Computed values

| crystal | method | remark | result |
|---|---|---|---|
| cubic CsAu(110)/orthorhombic Y$_{3}$GaO$_{6}$(110) stack | r2SCAN+rVV10 | - | separation work 0.876 J/m^2; shortest interatomic distance across the interface 2.82 Å; interface dipole Δ -0.674 eV |
| I4/mmm In(101) on Fm-3m Cu(111), fit 2 | r2SCAN+rVV10 | - | separation work 2.03 J/m^2; shortest interatomic distance across the interface 2.54 Å; V$_{CPD}$ -0.938 eV |
| P63/mmc Mg(0001) on P6222 NbGe2(0001) | r2SCAN+rVV10 | - | separation work 2.01 J/m^2; shortest interatomic distance across the interface 2.65 Å; V$_{CPD}$ -0.424 eV |
| P63/mcm Ti5Si3(10-10) on I-43d Bi4Ge3O12(110) | r2SCAN+rVV10 | this method failed a lab check: work of separation | separation work 3.44 J/m^2 |
| tetragonal Ca$_{4}$As$_{2}$O(001)/cubic Lu$_{2}$O$_{3}$(100) stack | r2SCAN+rVV10 | - | separation work 1.81 J/m^2; shortest interatomic distance across the interface 2.19 Å; interface dipole Δ 1.80 eV |
| cubic Nb$_{3}$Al$_{2}$C(100)/chalcopyrite CuAlTe$_{2}$(110) stack | r2SCAN+rVV10 | this method failed a lab check: work of separation | separation work 1.83 J/m^2 |
| fcc Cu(111)/cubic Xe(111) stack | r2SCAN+rVV10 | this method failed a lab check: work of separation | separation work 0.243 J/m^2 |
| Fm-3m Au(111) on P63/mmc Na3P(10-10) | r2SCAN+rVV10 | this method failed a lab check: work of separation | separation work 0.878 J/m^2 |
| cubic Rb$_{3}$AuO(110)/triclinic HfZrO$_{4}$(001) [baddeleyite (001)] stack | r2SCAN+rVV10 | - | separation work 1.32 J/m^2; shortest interatomic distance across the interface 1.87 Å; interface dipole Δ -3.26 eV |
| Ta$_{2}$C(01$\bar{1}$2) (anti-CdI2 structure)/Li(110) interface | r2SCAN+rVV10 | - | ideal work of separation (W$_{sep}$) 2.20 J/m^2; work of adhesion (limited to the metal's work of cohesion) 1.10 J/m^2; equilibrium wetting angle θ$_{eq}$ 0 degrees; film–substrate separation 1.75 Å |
| orthorhombic Ag$_{2}$SO$_{4}$(011)/tetragonal BaTiO$_{3}$(110) stack | r2SCAN+rVV10 | - | separation work 1.29 J/m^2; shortest interatomic distance across the interface 2.33 Å; interface dipole Δ -0.358 eV |
| tetragonal Co$_{2}$B(110)/hexagonal PrBr$_{3}$(11$\bar{2}$0) stack | r2SCAN+rVV10 | this method failed a lab check: work of separation | separation work 0.60 J/m^2 |
| orthorhombic LaRh(010)/orthorhombic AgCuS(010) stack | r2SCAN+rVV10 | this method failed a lab check: work of separation | separation work 1.93 J/m^2 |
| hexagonal LiO(10$\bar{1}$0)/rock-salt LiF(100) stack | r2SCAN+rVV10 | - | separation work 0.358 J/m^2; shortest interatomic distance across the interface 1.93 Å; interface dipole Δ -0.0472 eV |
| hexagonal Ba$_{4}$Ta$_{2}$O$_{9}$(10$\bar{1}$0)/orthorhombic InOF(101) stack | r2SCAN+rVV10 | - | separation work 0.82 J/m^2; shortest interatomic distance across the interface 2.06 Å; interface dipole Δ -1.51 eV |
| hcp Er(0001)/CsCl-type PrCd(111) stack | r2SCAN+rVV10 | - | separation work 2.07 J/m^2; shortest interatomic distance across the interface 2.89 Å; V$_{CPD}$ -0.32 eV |
| tetragonal SrNb$_{4}$O$_{6}$(001)/tetragonal TiAl$_{3}$(001) stack | r2SCAN+rVV10 | - | separation work 1.84 J/m^2; shortest interatomic distance across the interface 1.99 Å; V$_{CPD}$ -1.14 eV |
| Pnma SrCaSn(100) on I4/mmm Ba2ZrS4(001) | r2SCAN+rVV10 | - | separation work 0.936 J/m^2; shortest interatomic distance across the interface 2.71 Å; interface dipole Δ -0.447 eV |
| cubic HfRu(110)/orthorhombic YBO$_{3}$(100) stack | r2SCAN+rVV10 | this method failed a lab check: work of separation | separation work 1.73 J/m^2 |
| R-3m ScAlCO(01-12) on P63/mmc WSe2(0001) | r2SCAN+rVV10 | - | separation work 0.391 J/m^2; shortest interatomic distance across the interface 2.70 Å; interface dipole Δ -0.349 eV |
| hexagonal ZrB$_{2}$(10$\bar{1}$1)/hexagonal AlN(10$\bar{1}$0) stack, lattice match 3 | r2SCAN+rVV10 | this method failed a lab check: work of separation | separation work 2.25 J/m^2 |
| cubic HfC(100)/tetragonal TiAl(110) stack | r2SCAN+rVV10 | - | separation work 2.23 J/m^2; shortest interatomic distance across the interface 2.13 Å; V$_{CPD}$ -0.05 eV |
| monoclinic YNbO$_{4}$(22$\bar{1}$)/trigonal CaMg$_{2}$As$_{2}$(0001) stack, lattice match 2 | r2SCAN+rVV10 | - | separation work 0.933 J/m^2; shortest interatomic distance across the interface 1.90 Å; interface dipole Δ 0.410 eV |
| TiN(001) on B-ended ScB2(0001) (aluminium diboride structure) | r2SCAN+rVV10 | this method failed its lab check | ideal work of separation (W$_{sep}$) 2.85 J/m^2; work of adhesion (limited to the metal's work of cohesion) 2.85 J/m^2; equilibrium wetting angle θ$_{eq}$ 53 degrees |